First-principles data

strontium tin sulfide SrSnS$_3$ (No. 62) | r2SCAN | frequency ω of the strongest infrared-active mode: 174 cm-1 | IR intensity of the most intense mode: 709 km/mol | total infrared absorption intensity: 2248 km/mol | highest polar LO phonon frequency: 343 cm-1
6H-SiC(0001) with a Pd$_2$B overlayer | r2SCAN with HSE06 band edges (remark: this method failed its lab check) | n-type Schottky barrier: 1.42 eV | p-type Schottky barrier: 1.49 eV
Tb5As2O10Cl (C2/m) | r2SCAN (remark: 4f levels left out) | formation energy relative to the convex hull: 0.0 meV/atom | mass density: 7.22 g/cc
GaMo$_2$C MAX phase (No. 194), shear strain of +2.25% between the [1$\bar{1}$00] and [11$\bar{2}$0] directions | PBEsol | average DOS within approximately ±0.2 eV of the Fermi level: 0.568 states/eV per atom | strain energy: 2.257 meV/atom | stress in shear: 2.449 GPa
Ca$_2$AgGa$_7$ intermetallic (No. 115), (100)-oriented surface | r2SCAN | surface formation energy: 0.89 J m-2
ReCl$_2$Br$_2$ (No. 71) | r2SCAN+rVV10 | maximum site-projected spin moment: 1.198 μB
rubidium yttrium titanium selenide Rb$_2$Y$_2$TiSe$_6$ (No. 12) | r2SCAN+rVV10 | energy offset between the first and second valence bands: 0.00 eV
C$_{12}$H$_8$Ag$_2$N$_8$O$_6$ (No. 15) | HSE06 | theoretical direct band gap: 2.44 eV | theoretical electronic band gap E$_g$ with SOC included: 2.40 eV
calcium lanthanum silicide CaLa$_3$Si$_8$ (No. 115) | r2SCAN | bare plasma frequency ω$_{pl}$: 4.01 eV | √⟨v_F²⟩: 5.84 ×10⁵ m/s | product of electrical resistivity ρ and carrier mean free path λ: 19.7 ×10⁻¹⁶ Ω m² | minimum plasma energy ħω_p: 3.07 eV | maximum plasma frequency: 4.40 eV | electrical resistivity times electron mean free path (ρ·λ) for transport along the best axis: 17.1 ×10⁻¹⁶ Ω m²
kesterite ZnCu$_2$SiTe$_4$ | DD-RSH-CAM with spin-orbit coupling | theoretical E$_{gap}$: 1.21 eV [observed: ZnCu2SiTe4 (stannite, I-42m): band gap = 1.47 eV (300 K, direct)]
MgCrIr2 intermetallic (P4/mmm, No. 123) | r2SCAN | N(E$_F$) with SOC: 0.27 per eV per atom | E$_{coh}$ with spin-orbit coupling: 4.79 eV/atom
ScSb$_3$Te$_6$ (No. 166) | a photodiode's simulation (drift-diffusion, with HSE06's gap and AMSET on r2SCAN's bands) | photodiode 3 dB bandwidth: 7.22 GHz | bandwidth-efficiency product (BEP): 7.22 GHz | saturation current density J$_{sat}$: 1758.4 A/cm² | quantum efficiency under 580 nm illumination: 100 %
melt-quenched amorphous Te$_{0.4}$Si$_{0.36}$As$_{0.24}$ | r2SCAN (remark: a learned potential made the glass) | ε$_s$: 12.346
Ag2TeO4 (C2/c) | HSE06 | theoretical direct band gap: 1.25 eV | theoretical electronic band gap E$_g$ with SOC included: 1.23 eV | theoretical minimum direct band gap with spin-orbit coupling: 1.23 eV
RhInO$_3$ perovskite, (100)-oriented surface, 5.4 Å thick film | PBEsol | surface ionization potential (IP): 5.39 eV
Ga$_4$NP$_2$Sb (No. 156) | MACE-MPA-0 (machine-learned potential) | B$_0$: 60 GPa
GaAl2P3 (I-4m2), +1% biaxial strain in the (001) plane | PET-MAD-S 1.6+D3(BJ) (machine-learned potential) | κ$_l$,avg (300 K): 47.68 W/m·K | phonon thermal conductivity κ$_{ph}$ in the plane normal to c at room temperature: 54.41 W/m·K | lattice thermal conductivity (κ$_{xx}$ + κ$_{yy}$ + κ$_{zz}$)/3 at room temperature with one isotope per element: 48.74 W/m·K
CrB-structured VB(101) with an Al(111) overlayer | r2SCAN+rVV10 | work of interfacial separation per unit area: 3.37 J m-2 | interfacial work of adhesion (bounded above by 2γ of the metal): 2.06 J m-2 | contact angle (CA): 0 ° | separation between the metal and substrate slabs: 1.62 Å
B$_8$P$_6$SbAs (No. 38), under uniaxial strain of -2.4% in the [001] direction | GLLB-SC | reciprocal of the direction-averaged inverse hole effective mass: 0.342 m₀
lanthanum rhodium iridium phosphide La$_2$RhIr$_3$P$_4$ (No. 115) | r2SCAN | elastic stiffness constant C$_{11}$: 264 GPa | elastic stiffness constant C$_{12}$: 110 GPa | elastic stiffness constant C$_{13}$: 136 GPa | elastic stiffness constant C$_{33}$: 282 GPa | elastic stiffness constant C$_{44}$: 93.6 GPa
Au2TeS (Cm), holes | HSE06+SOC | maximum power factor divided by relaxation time at 600 K with a Seebeck coefficient magnitude of at least 100 μV/K: 26 ×10¹⁰ W/(m K² s)
Sc$_3$Ru$_2$Ag intermetallic (No. 123) | r2SCAN | B$_0$: 116 GPa
Ag$_2$NaAsS$_4$ (No. 121) | r2SCAN | m*$_{DOS}$ (electrons): 0.28 m₀ | effective density of states in the conduction band at room temperature: 3.7e+18 cm⁻³ | energy difference between the first and second conduction bands: 1.68 eV | hole effective mass m$_h$*: 0.94 m₀ | m$_h$* (DOS): 1.5 m₀ | valence-band effective DOS at room temperature: 4.6e+19 cm⁻³
C$_{18}$H$_{16}$CuNa$_2$O$_{16}$ (No. 2) | r2SCAN+rVV10 | abs(C$_Q$) for Cu: 30.9 MHz | highest-frequency Cu NQR line: 15.5 MHz
Cr$_2$PdPt$_9$ intermetallic (No. 123) | r2SCAN | partial DOS of Cr 3d states at E$_F$ per eV and Cr atom: 1.46 | partial DOS of Pd 4d states at E$_F$ per eV and Pd atom: 0.94 | partial DOS of Pt 5d states at E$_F$ per eV and Pt atom: 1.21
C$_{15}$H$_{15}$Hf (No. 176) | r2SCAN+rVV10 shifted to the HSE06 gap | theoretical absorption onset energy minus bandgap: 1.19 eV | energy at which direct absorption first reaches 10 per micrometre: 4.44 eV | absorption coefficient at 589 nm from direct transitions: 0.00 per μm | ideal solar cell efficiency η (thickness L = 0.5 μm, direct absorption): 1.2 %
SiGe(110) (F$\bar{4}$3m) with a GaAs(110) (F$\bar{4}$3m) overlayer | HSE06 (remark: not checked against measurements) | VBO (GaAs relative to SiGe): -0.31 eV | CBO (GaAs relative to SiGe): 0.01 eV
RhCo intermetallic (No. 123) | LDA (remark: doubtful: it includes the strain energy of another functional's geometry) | formation energy: 0.16 eV/atom
rubidium silver iron chloride Rb$_3$Ag$_2$FeCl$_9$ (No. 164) | r2SCAN+U+rVV10 | occupation n_4p per Rb atom: 6.0 | band center ε_4p − E$_F$ of occupied Rb states: -9.90 eV | occupation n_4d per Ag atom: 9.7 | band center ε_4d − E$_F$ of occupied Ag states: -3.21 eV | occupation n_3d per Fe atom: 5.8 | band center ε_3d − E$_F$ of occupied Fe states: -6.79 eV
Ni$_4$PtAl intermetallic (No. 12) | r2SCAN+SOC | orbital magnetic moment of platinum with spins along the b axis: 0.054 μB
BaV$_2$O$_6$·H$_2$O (No. 19) | HSEsol | theoretical direct band gap: 4.94 eV
CaGaN (P4/nmm) | r2SCAN+SOC (remark: The undoped crystal's own electrons and holes change the coefficient by 10 μV/K or more up to 10²¹ per cm³ at 300 K, up to 10²¹ at 600 K and up to 10²¹ at 900 K, and the second set's often at heavier doping and lower temperature too. Those values, of which some even have their sign reversed, hang on the overlap, and on giving electrons and holes the same relaxation time. r2SCAN can close a real gap. HSE06 gives these bands no gap) | Seebeck tensor component S$_{aa}$ at room temperature without doping: -6 uV/K | Seebeck tensor component S$_{aa}$ at 600 K without doping: -12 uV/K | Seebeck tensor component S$_{aa}$ at 900 K without doping: -18 uV/K | Seebeck coefficient S$_c$ of the undoped material at room temperature: 3 uV/K | Seebeck coefficient S$_c$ of the undoped material at 600 K: 5 uV/K | Seebeck coefficient S$_c$ of the undoped material at 900 K: 4 uV/K